| crystal | space group | theory | result |
|---|---|---|---|
| Zr2Co2Ni | C2/c | r²SCAN | average Bader charge of Zr 1.42 e; average Bader charge of Co -1.00 e; average Bader charge of Ni -0.84 e |
| Ni2Pd | Pnma | r²SCAN | average Bader charge of Ni 0.15 e; average Bader charge of Pd -0.31 e |